TlCuZrSe3 in #63 (temperature: 600, bands: hse06, carriers: electrons, doping: 19) was studied in strained cells' levels (r2SCAN, without spin-orbit coupling), where its electrons' deformation potential equals 1.4 eV. Within strained cells' levels (r2SCAN, without spin-orbit coupling), MgZnSe2 in #115 is found to have an electrons' deformation potential of 4.3 eV. Mg3Sb2 in #198 (temperature: 300, bands: hse06, carriers: electrons, doping: 19) was studied in strained cells' levels (r2SCAN, without spin-orbit coupling), where its electrons' deformation potential equals 0.9 eV. Ba2BiInS5 in Cmc21 was studied in strained cells' levels (r2SCAN, without spin-orbit coupling), where its electrons' deformation potential equals 3.9 eV. TlCuHfSe3 in #63 (temperature: 600, bands: hse06, carriers: electrons, doping: 19) was studied in strained cells' levels (r2SCAN, without spin-orbit coupling), where its electrons' deformation potential equals 1.2 eV. Within strained cells' levels (r2SCAN, without spin-orbit coupling), Bi2CdO2Se2 in #137 is found to have an electrons' deformation potential of 4.4 eV. Within strained cells' levels (r2SCAN, without spin-orbit coupling), PbIn2S4 in #62 is found to have an electrons' deformation potential of 2.3 eV. As2S3 in #173 (temperature: 600, bands: hse06, carriers: electrons, doping: 21) was studied in strained cells' levels (r2SCAN, without spin-orbit coupling), where its electrons' deformation potential equals 1.6 eV.